Within r2SCAN+U, Ti3O5 (#1) is found to have an elastic constant (C44) of 76.4 GPa, an elastic constant (C55) of 71.1 GPa, an elastic constant (C66) of 34.3 GPa, an elastic constant (C14) of -11.2 GPa, an elastic constant (C15) of 5.2 GPa and an elastic constant (C16) of -3.0 GPa.

Within r2SCAN+rVV10, C2H16N4O18P2U2 (#2) is found to have an elastic constant (C24) of 4.7 GPa, an elastic constant (C25) of 2.3 GPa, an elastic constant (C26) of 2.7 GPa, an elastic constant (C34) of 1.7 GPa, an elastic constant (C35) of -0.5 GPa and an elastic constant (C36) of -0.2 GPa.

Mg2CuLaSe4 (#63) was studied in r²SCAN, where its elastic constant (C44) equals 19.0 GPa, its elastic constant (C55) equals 33.6 GPa and its elastic constant (C66) equals 28.3 GPa.

Within r²SCAN, Ir7Sc3Si4 (#12) is found to have an elastic constant (C11) of 367 GPa, an elastic constant (C12) of 157 GPa, an elastic constant (C13) of 173 GPa, an elastic constant (C22) of 342 GPa, an elastic constant (C23) of 173 GPa and an elastic constant (C33) of 315 GPa.